Formula; Symmetry; measured; Method; Result
Ca2ScNbO6; C2/m; -; r2SCAN shifted to the HSE06 gap; "refractive index n along [010] at λ = 589 nm 2.10; refractive index at 589 nm at 22° to the c axis 2.11; refractive index at 589 nm in a direction 58° from the a axis 2.12"
Rb3LiPu2Se6; C2/m; -; r2SCAN+rVV10 shifted to the HSE06 gap; "refractive index along the a axis at 589 nm 2.73; refractive index n along [010] at λ = 589 nm 2.74; n(589 nm, E ⊥ ab) 2.37"
NaBa2Al2H11; I4/mmm; -; r2SCAN shifted to the HSE06 gap; "index of refraction at 589 nm for light polarized perpendicular to the c-axis 1.93; index of refraction for c-polarized light (589 nm) 1.88"
NaCuP2O7; Cc; -; r2SCAN shifted to the HSE06 gap; "refractive index at 589 nm at 41° to the c axis 2.27; refractive index at 589 nm in a direction 15° from the a axis 2.40; refractive index n along [010] at λ = 589 nm 2.47"
BaSrMnS3; Pnma; -; r2SCAN+rVV10 shifted to the HSE06 gap; "refractive index along the a axis at 589 nm 2.32; refractive index n along [010] at λ = 589 nm 2.38; index of refraction for c-polarized light (589 nm) 2.33"
ZrB12H12; C2/c; -; r2SCAN shifted to the HSE06 gap; "refractive index n along [010] at λ = 589 nm 0.35; refractive index at 589 nm in a direction 15° from the a axis 1.68; refractive index at 589 nm at 13° to the c axis 1.95"
NaTiSi2O6; P-1; -; r2SCAN+U shifted to the HSE06 gap; "refractive index (589 nm, nearly ⊥ bc plane) 1.72; RI at 589 nm (close to the ab-plane normal) 1.73; principal refractive index at 589 nm (3° from b) 1.76"
SmCoH6; R-3m; -; r2SCAN shifted to the HSE06 gap; "index of refraction at 589 nm for light polarized perpendicular to the c-axis 2.54; index of refraction for c-polarized light (589 nm) 2.62"
KLiSeO3·2H2O; P1; -; r2SCAN shifted to the HSE06 gap; "refractive index at 589 nm in a direction 27° from the a axis 1.54; refractive index at 589 nm at 17° to the c axis 1.60; principal refractive index at 589 nm (10° from b) 1.62"
V2O2(AsO4); P212121; -; r2SCAN+U shifted to the HSE06 gap; "refractive index along the a axis at 589 nm 2.51; refractive index n along [010] at λ = 589 nm 2.23; index of refraction for c-polarized light (589 nm) 2.28"
Cs3KNp2Te6; C2/m; -; r2SCAN+rVV10 shifted to the HSE06 gap; "RI at 589 nm (close to the ab-plane normal) 2.55; principal refractive index at 589 nm (33° from b) 3.10; refractive index at 589 nm in a direction 32° from the a axis 3.10"
AuInSe2; I-42m; -; r2SCAN+rVV10 shifted to the HSE06 gap; "index of refraction at 589 nm for light polarized perpendicular to the c-axis 2.92; index of refraction for c-polarized light (589 nm) 2.89"
CaCuTeF; P4/nmm; -; r2SCAN shifted to the HSE06 gap; "index of refraction at 589 nm for light polarized perpendicular to the c-axis 2.85; index of refraction for c-polarized light (589 nm) 2.70"
CsAmPS4; P21/m; -; r2SCAN+rVV10 shifted to the HSE06 gap; "refractive index at 589 nm at 33° to the c axis 2.43; refractive index n along [010] at λ = 589 nm 2.59; refractive index at 589 nm in a direction 11° from the a axis 2.78"
W3Te2Se4; P3m1; -; r2SCAN+rVV10 shifted to the HSE06 gap; "index of refraction at 589 nm for light polarized perpendicular to the c-axis 4.52; index of refraction for c-polarized light (589 nm) 3.38"
CsCeSnS4; P21/m; -; r2SCAN+rVV10 shifted to the HSE06 gap; "refractive index at 589 nm at 31° to the c axis 2.05; refractive index n along [010] at λ = 589 nm 2.08; refractive index at 589 nm in a direction 12° from the a axis 2.14"
CdZnSn2As4; I-4; -; r2SCAN+rVV10 shifted to the HSE06 gap; "index of refraction at 589 nm for light polarized perpendicular to the c-axis 4.41; index of refraction for c-polarized light (589 nm) 4.37"
Cu2V2O7; Fdd2; Cu2V2O7 (β, C2/c): refractive index = 2.055 (at 589 nm); r2SCAN shifted to the HSE06 gap; "refractive index along the a axis at 589 nm 2.18; refractive index n along [010] at λ = 589 nm 2.23; index of refraction for c-polarized light (589 nm) 2.32"
MgCoMnF6; P-31c; -; r2SCAN+U shifted to the HSE06 gap; "index of refraction at 589 nm for light polarized perpendicular to the c-axis 1.49; index of refraction for c-polarized light (589 nm) 1.47"
C8H13CdCl2N5O4; P-1; -; r2SCAN+rVV10 shifted to the HSE06 gap; "refractive index at 589 nm in a direction 30° from the a axis 1.60; refractive index at 589 nm at 58° to the c axis 1.84; principal refractive index at 589 nm (38° from b) 1.87"
BiSnO2F; P21/m; -; r2SCAN shifted to the HSE06 gap; "refractive index at 589 nm at 6° to the c axis 2.31; refractive index n along [010] at λ = 589 nm 2.38; refractive index (589 nm, nearly ⊥ bc plane) 2.44"
Rb2PtCl4; P4/mmm; -; r2SCAN+rVV10 shifted to the HSE06 gap; "index of refraction at 589 nm for light polarized perpendicular to the c-axis 1.79; index of refraction for c-polarized light (589 nm) 1.64"
LiSrPdF6; C2; -; r2SCAN shifted to the HSE06 gap; "refractive index at 589 nm at 23° to the c axis 1.58; refractive index n along [010] at λ = 589 nm 1.60; refractive index at 589 nm in a direction 24° from the a axis 1.64"
K2MnHf2Te6; C2/m; -; r2SCAN+rVV10 shifted to the HSE06 gap; "refractive index along the a axis at 589 nm 2.74; refractive index n along [010] at λ = 589 nm 2.72; n(589 nm, E ⊥ ab) 2.95"